DFT results

WHfSeTe3 [Pm] by rVV10 -> cell volume 163.4 Å³, number of formula units Z 1
PtIrBr7 [P-1] by r2SCAN+rVV10 -> cell volume 486.4 Å³, number of formula units Z 2